{"formula": "monoclinic Gd5P7", "sg": "C2/m, No. 12", "xc": "r2SCAN", "remark": "the magnetic order is undecided", "maximum on-site magnetic moment [μB]": 7.02, "magnetization [T]": 0.00, "absolute value of the spin polarization at E_F [%]": 0.0, "energy gain of the FM state over the most stable alternative spin configuration [meV per magnetic atom]": -5}
{"formula": "orthorhombic VRb3Cl5", "sg": "Cmcm, No. 63", "xc": "r2SCAN+rVV10", "maximum on-site magnetic moment [μB]": 2.27, "magnetization [T]": 0.00, "energy gain of the FM state over the most stable alternative spin configuration [meV per magnetic atom]": -357}
{"formula": "tetragonal BeCo2Ge2", "sg": "P-4c2, No. 116", "xc": "r2SCAN", "maximum on-site magnetic moment [μB]": 0.12, "magnetization [T]": 0.00, "absolute value of the spin polarization at E_F [%]": 34, "energy gain of the FM state over the most stable alternative spin configuration [meV per magnetic atom]": 0.0}
{"formula": "orthorhombic RhCaO3", "sg": "Cmcm, No. 63", "xc": "PBEsol", "maximum on-site magnetic moment [μB]": 0.40, "magnetization [T]": 0.00, "absolute value of the spin polarization at E_F [%]": 0.0, "energy gain of the FM state over the most stable alternative spin configuration [meV per magnetic atom]": -4}